Simulation summary

formula	symmetry	case	theory	remark	result
HgCd3Te4	I-42m	-	r²SCAN+rVV10	-	volume 34.6 Å³ per atom
Ba4Zr3PbO12	Im-3m	under uniaxial strain of +1.6% in the [111] direction	HSE06 hybrid DFT	-	calculated smallest direct gap 3.936 eV; energy relative to the unstrained cell 2.547 meV/atom; uniaxial stress, positive in tension 3.413 GPa
NaLi3Be2Te4	Cm	-	HSE06 hybrid DFT	-	volume 23.0 Å³ per atom
Rh3In2Sn2	R-3m	-	r2SCAN meta-GGA	metallic, and in good metals electrons carry most of the heat	bulk over shear modulus 2.62; longitudinal sound speed 4.52 km/s; transverse sound speed 2.27 km/s; mean sound speed 2.55 km/s; Debye temperature 288 K; minimum lattice thermal conductivity 0.72 W/(m K)
LaOSe	Cmce	-	HSE06 with spin–orbit coupling	-	undoped conductivity over relaxation time (900 K) 0.0057 ×10¹⁸ per Ω m s
dibarium ferrite	P4/mmm	-	AM05+SOC	not the ground state	net magnetic moment 0.90 μB per atom
Fe(SeO4)Cl	P4/nmm	-	r²SCAN+U shifted to the HSE06 gap	-	refractive index at long wavelengths 1.99; electronic permittivity 3.95; refractive index at 589 nm 2.08; birefringence at long wavelengths 0.200; birefringence at 589 nm 0.252; Abbe number 13
ordered zinc-blende In0.5Ga0.5As	-	diffusion of interstitial silver, charge state +1	HSE06 hybrid DFT	-	migration barrier (in all three dimensions) 0.37 eV
BaAm(PO4)2	C2/c	-	r²SCAN shifted to the HSE06 gap	-	calculated onset above band gap 0.05 eV; onset of direct absorption at 10 per μm 2.77 eV; direct absorption at 589 nm 0.75 per μm; efficiency of an ideal solar cell 0.5 μm thick by direct absorption 19.6 %
BaNi2SiO6	R-3m	-	r²SCAN+U	-	volume 12.6 Å³ per atom
ScZrV2Sb2	I4mm	-	r2SCAN meta-GGA	-	mean Bader basin volume (Sc) 12.2 Å³; mean Bader basin volume (Zr) 17.2 Å³; mean Bader basin volume (V) 14.7 Å³; mean Bader basin volume (Sb) 30.7 Å³
TaAs	I41md	-	r2SCAN meta-GGA	-	mean phonon frequency 185 cm-1; Debye temperature of the mean phonon frequency 355 K; widest phonon gap 26 cm-1; zero point energy 34.4 meV/atom; isochoric specific heat at 298 K 0.181 J/(g K)
CoCrB2O6	C2/c	-	r²SCAN+U	-	free path beyond which half of the heat is carried at 300 K by the Boltzmann equation in r2SCAN+U 136.2 nm; share of the heat-carrying phonons' scattering that is by four-phonon collisions at 300 K by the Boltzmann equation in r2SCAN+U 2.3 %
Sm2O2(O2)	C2/m	-	r2SCAN meta-GGA	-	bulk modulus 150 GPa
half-Heusler HfRhSb	F-43m	at 300 K	r2SCAN meta-GGA	-	frequency below which heat is carried in 100 nm grains (50%) 95 cm-1; frequency below which heat is carried in 100 nm grains (90%) 154 cm-1
MoO3-II	P21/m	+1.5% uniaxial strain along [100]	r²SCAN+rVV10	-	longest distance from Mo to its first shell of neighbours 1.943 Å; mean transverse strain -0.400 %